r²SCAN+rVV10 gives Fr$_{4}$CmO$_{4}$ in C2/m a mean Bader basin volume (Fr) of 37.7 Å³, a mean Bader basin volume (Cm) of 17.0 Å³ and a mean Bader basin volume (O) of 16.1 Å³.
r²SCAN with HSE06 band edges gives an Ag monovacancy (v$_{\mathrm{Ag}}$) in BaAg$_{2}$MgV$_{2}$O$_{8}$ in P$\bar{3}$ (remark: further charges may be stable) a transition level above valence band (0/-1) of 0.93 eV and a transition level below conduction band (0/-1) of 3.49 eV.
r²SCAN+D3(BJ) gives a two-dimensional crystal of CuC$_{4}$NH$_{3}$I in P$\bar{1}$ (number of layers: 2) a cleavage energy of 0.26 J/m2.
r²SCAN gives TiV$_{2}$Mo$_{2}$ in Cmcm an elastic constant (C55) of 85.6 GPa and an elastic constant (C66) of 36.7 GPa.
r²SCAN predicts that Np(PO$_{4}$)F in P2$_{1}$/c has a highest phonon frequency of 1181 cm-1, a highest longitudinal phonon frequency at gamma of 1181 cm-1, a mean phonon frequency of 425 cm-1, a Debye temperature of the mean phonon frequency of 816 K, a widest phonon gap of 288 cm-1 and a zero point energy of 79.1 meV/atom.
r²SCAN predicts that Ti$_{3}$W in Cmcm has a width of hyperbolic range of 0.00 eV and a mean interband ε2 from 800 to 2500 nm of 55.
an independent-particle absorption spectrum (r²SCAN, shifted to G0W0's gap) gives NaSi$_{2}$N$_{3}$ in Cmc2$_{1}$ (remark: by direct transitions alone, 0.77 eV above the indirect gap) a photon energy at which absorption reaches 1 per μm of 7.33 eV.
Boltzmann transport in two models of scattering (r²SCAN's bands fitted to HSE06's, with spin-orbit coupling) gives HgGeS in P21/m (temperature: 600, bands: hse06, doping: 20) a two-signed Seebeck coefficient at 600 K of 0.0 μV/K.